Calculated properties

crystal, symmetry, functional, distance between the nearest gold and zinc atoms [angstrom], shortest Au–Au distance [angstrom], distance between the nearest strontium and gold atoms [angstrom], distance between the nearest strontium and zinc atoms [angstrom]
Zn₂Au₅Sr₅, C2/m, DFT-r2SCAN, 2.60, 2.99, 3.22, 3.28